With r2SCAN meta-GGA, we obtain for YRuO4 in P21/c, #14 (remark: elastically unstable) a C44 of 104 GPa, a C55 of 63.8 GPa, a C66 of -30.7 GPa, a C15 of 6.0 GPa, a C25 of 17.1 GPa and a C35 of -8.6 GPa.

With r2SCAN meta-GGA, we obtain for CaPtGeO6 in P-31c, #163 a C11 of 258 GPa, a C12 of 120 GPa, a C13 of 71.8 GPa, a C33 of 121 GPa, a C44 of 51.1 GPa and a C15 of 14.7 GPa.